Simulation summary

[r²SCAN] Co3Pt8 (space group C2/m), on the lattice of Co3Ni8: calculated band gap = 0.00 eV
[r2SCAN+rVV10] Rb4NaCe3Se8 (space group R-3m): spin polarisation of current = 100 %
[r²SCAN] VCr3 (space group Fm-3m): elastic constant C44 = 75.75 GPa, Poisson's ratio (Hill average) = 0.320, longitudinal speed of sound in a polycrystal = 7.433 km/s, transverse speed of sound in a polycrystal = 3.822 km/s, elastic Debye temperature = 562.2 K
[GGA-PBEsol] YHfCu4 (space group P4/mmm), (110) face, film 9.4 angstroms in thickness: surface energy = 1.37 J/m²
[r²SCAN] HfCoNi4 (space group F-43m), (110) face: surface energy = 2.43 J/m²
[r2SCAN with spin–orbit coupling] TmBi2O4Cl (space group P4/mmm), holes: Seebeck coefficient at 900 K (doping 1e+18 per cm³) = 760 μV/K, Seebeck coefficient at 900 K (doping 1e+19 per cm³) = 562 μV/K, Seebeck coefficient at 900 K (doping 1e+20 per cm³) = 366 μV/K, Seebeck coefficient at 900 K (doping 1e+21 per cm³) = 186 μV/K
[GGA-PBEsol] CoPd2Ni4 (space group R3m), Ag substituting for Pd (next to 3 Co, 3 Ni and 6 Pd), 25% Ag: density of states within about 0.4 eV of the Fermi level = 1.384 states/eV per atom, spin polarisation near the Fermi level = -62.22 %, net spin moment of the cell = 9.443 μB, largest spin moment on one atom = 1.845 μB
[r2SCAN+rVV10] K3SiS3 (space group C2/m): bulk over shear modulus = 1.66, longitudinal sound speed = 4.73 km/s, transverse sound speed = 2.73 km/s, mean sound speed = 3.03 km/s, Debye temperature = 302 K, minimum lattice thermal conductivity = 0.63 W/(m K)
[r2SCAN+rVV10] InSb3S6 (space group P21/m), (10-1) face, top layer S (out of SbS), then In and S and, on the other side, top layer S, then Sb (out of SbS) and S: mean surface energy = 0.18 J/m², mean tensile surface stress averaged over directions = 0.0 N/m
[r2SCAN with HSE06 band edges] CdSe(10-10) contacted by Zr3Ga2 (remark: this method failed its lab check): electron barrier = -0.26 eV, hole barrier = 1.68 eV
[r2SCAN+U] ramsdellite MnO2, at a temperature of 300 K: cubic forces at classical thermal displacements percent of harmonic = 12, four phonon percent of heat carrying phonons scattering = 2, tunnelling percent of conductivity = 0.00
[r2SCAN+rVV10] Fm-3m K2Te(111) on R-3m Ba3As2O8(0001): work of separation = 0.734 J/m², shortest distance across = 2.81 Å, interface dipole = 1.01 eV